DFT results

When a S self-interstitial in Bi₂Ge₂S₅ in P3̄m1, No. 164 is calculated with the study of a defect in HSE06 (in r2SCAN+rVV10's lattice), the HSE06 defect acceptor level above the VBM is 0.26 eV and the HSE06-calculated depth ΔE of the deepest defect level from the closer of E_c and E_v is 0.26 eV.